| Formula | Space group | Case | Theory | Volume [Å³ per atom] |
|---|---|---|---|---|
| MgZrTe₂ | #194 | at 0.5 gigapascals | MS2 | 25 |